Within r²SCAN, Sr5Cu2N4 in P4/ncc, #130 is found to have a unit cell volume of 930.6 Å³ and a number of atoms in the cell of 44.
ordered Sn0.5Ge0.25Si0.25 in Pm, #6 was studied in DFT-LDA, where its conventional cell volume equals 317.9 Å³, its number of atoms in the cell equals 12 and its volume per atom equals 26.49 Å³.
Within rVV10, C2F6Br5SeTa in Cmc2_1, #36 is found to have a unit cell volume of 1382 Å³ and a number of atoms in the cell of 60.
baddeleyite-type NbNO in P2_1/c, #14 was studied in GGA-PBEsol, where its cell volume (12 atoms) equals 126.5 Å³.
Within GGA-PBEsol, In2Ga5N4As3 in Cm, #8 is found to have a conventional cell volume of 465.1 Å³, a number of atoms in the cell of 28 and a volume per atom of 16.61 Å³.
Within r²SCAN, YScTl2Se4 in P2/m, #10 is found to have a cell volume V of 221.5 Å³ and a number of atoms in the cell of 8.
Within r²SCAN, Hf2Fe5GeB2 in P4/mbm, #127 is found to have a unit cell volume (Z = 2) of 232.8 Å³.
Within r²SCAN, CrHf2Ge2TaN8 in P222_1, #17 is found to have a unit cell volume (28 atoms) of 318.4 Å³.
ordered Zr0.5Ti0.5O2 in I4_1/a, #88 was studied in GGA-PBEsol, where its cell volume V equals 255.1 Å³, its number of atoms in the cell equals 24 and its volume per atom equals 10.63 Å³.
Na4AgCl5 in R-3m, #166 was studied in r2SCAN+D3(BJ)-ATM, where its cell volume V (hexagonal axes, 30 atoms) equals 644.4 Å³.
Within r²SCAN, DyZn in Pm-3m, #221 is found to have a volume of the conventional unit cell of 44.60 Å³ and a number of atoms in the cell of 2.
Within r²SCAN, Fe4NiRh5 in P4/mmm, #123 is found to have a cell volume V of 132.5 Å³ and a number of formula units Z of 1.
Within GGA-PBEsol, Y2HfTiO7 in Cm is found to have a unit cell volume (Z = 2) of 335.4 Å³.
Within r²SCAN, Cs2AgVSe2S2 in Fdd2, #43 is found to have a volume of the conventional unit cell (64 atoms) of 2104 Å³.
Within DFT-LDA, PtNi3Al4 in R3, #146 is found to have a unit-cell volume (hexagonal axes, 24 atoms) of 297.3 Å³.
RbBi2F7 in C2/m, #12 was studied in r²SCAN, where its unit cell volume equals 353.6 Å³, its number of formula units Z equals 2 and its volume per atom equals 17.68 Å³.
Fe(OH)Cl in Pmc2_1, #26 was studied in GGA-PBE, where its unit cell volume (16 atoms) equals 222.9 Å³.
Bi2InN3 in P-3m1, #164 was studied in GGA-PBE, where its volume of the conventional unit cell equals 189.1 Å³ and its number of formula units Z equals 2.
Nb9AuIn in I4mm was studied in r²SCAN, where its unit cell volume (22 atoms) equals 403.3 Å³.
Within MACE-MPA-0 (machine-learned potential), hcp yttrium in P6_3/mmc, #194 is found to have a conventional cell volume (2 atoms) of 64.87 Å³ and a volume per atom of 32.44 Å³.
Within GGA-PBEsol, Hf3Ru2Pd in P4/mmm, #123 is found to have a volume of the conventional unit cell (6 atoms) of 101.7 Å³.
Within r2SCAN+rVV10, Sr2PdZn in R3m, #160 is found to have a conventional cell volume (hexagonal axes, Z = 3) of 392.9 Å³.
LiCuTi4S8 in F-43m, #216 was studied in PET-OMat-S (machine-learned potential), where its cell volume V (Z = 4) equals 1024 Å³.
Au2Ag3Zn6 in C2/m was studied in PET-OMat-S (machine-learned potential), where its unit cell volume (22 atoms) equals 378.0 Å³.